P63/mmc Nb2AlC(0001) on P63/mmc MoTe2(0001) by r2SCAN+rVV10 with HSE06 band edges (remark: this method failed a lab check: a barrier's change between two metals on one substrate) => barrier height ΦBn 0.41 eV, barrier height ΦBp 0.80 eV
PtP₂(100) (Pa3̄) with a FePt(001) (P4/mmm) overlayer by r2SCAN+rVV10 with HSE06 band edges (remark: this method failed a lab check: a barrier's change between two metals on one substrate) => barrier height ΦBn 0.99 eV, barrier height ΦBp 0.77 eV
interface between NiAl(110) and YOF(0001) by r2SCAN+rVV10 with HSE06 band edges => barrier height ΦBn 2.54 eV
GaN with a Zr₀.₆Al₀.₄O₁.₅₄N₀.₁₇ overlayer by r2SCAN with hybrid band edges (remark: a learned potential made the glass; this method failed a lab check: barrier for electrons) => electron injection barrier 1.75 eV
Cu₃Au(111) contact to ML SnS₂ by r2SCAN+rVV10 with HSE06 band edges (remark: the sheet didn't stay whole; this method failed a lab check: a barrier's change between two contacts, against spectra) => barrier height ΦBn 0.222 eV, barrier height ΦBp 2.241 eV
ZnIn₂Se₄(100) (I4̄) with a PrHg(100) (Pm3̄m) overlayer by r2SCAN+rVV10 with HSE06 band edges (remark: this method failed a lab check: a barrier's change between two metals on one substrate; 4f levels left out) => barrier height ΦBn 0.08 eV, barrier height ΦBp 1.73 eV
interface between Rh(111) and HfSiO₄(101) by r2SCAN+rVV10 with HSE06 band edges => barrier height ΦBn 4.22 eV
Mg₂Si(111) (Fm3̄m) with an YCo₅(0001) (P6/mmm) overlayer by r2SCAN+rVV10 with HSE06 band edges (remark: this method failed a lab check: a barrier's change between two metals on one substrate) => barrier height ΦBn 0.114 eV, barrier height ΦBp 0.424 eV
In(101) contact to ML InSe by r2SCAN+rVV10 with HSE06 band edges (remark: this method failed a lab check: a barrier's change between two contacts, against spectra) => barrier height ΦBn 0.139 eV, barrier height ΦBp 2.273 eV
HfB2 on InGaAs2(001) by r2SCAN with HSE06 band edges (remark: this method failed a lab check: a barrier's change between two contacts on one III–V crystal; this method failed a lab check: a barrier's change between two nitrides or other such compounds on Si or Ge) => barrier height ΦBn -0.05 eV, barrier height ΦBp 0.57 eV
Ir on Ge(001) by r2SCAN with HSE06 band edges => barrier height ΦBn 0.75 eV, barrier height ΦBp -0.10 eV [experiment: Ir on Ge: Schottky barrier for electrons 0.42 eV (300 K, n-type, highest reported value)]
GaF₃(0001) (R3̄c) with a CuAl₂(110) (I4/mcm) overlayer by r2SCAN+rVV10 with HSE06 band edges (remark: this method failed a lab check: a barrier's change between two metals on one substrate) => barrier height ΦBn 1.40 eV, barrier height ΦBp 6.36 eV
interface between ScPd₂Ga and InGaP₂(001) by r2SCAN with HSE06 band edges (remark: this method failed its lab check) => barrier height ΦBn 0.75 eV, barrier height ΦBp 0.98 eV
Cmcm V2B3(010) on I-42m Cu2CdSnTe4(001) by r2SCAN+rVV10 with HSE06 band edges (remark: this method failed a lab check: a barrier's change between two metals on one substrate) => barrier height ΦBn -0.0158 eV, barrier height ΦBp 0.528 eV
Ba₃P₄(010) (Fdd2) with a SmRh(110) (Pm3̄m) overlayer by r2SCAN+rVV10 with HSE06 band edges (remark: this method failed a lab check: a barrier's change between two metals on one substrate; 4f levels left out) => barrier height ΦBn 0.00716 eV, barrier height ΦBp 1.06 eV
CdCN₂(011̄2) (R3̄m) with an Au(110) (Fm3̄m) overlayer by r2SCAN+rVV10 with HSE06 band edges (remark: this method failed a lab check: a barrier's change between two metals on one substrate) => barrier height ΦBn 2.10 eV, barrier height ΦBp 1.49 eV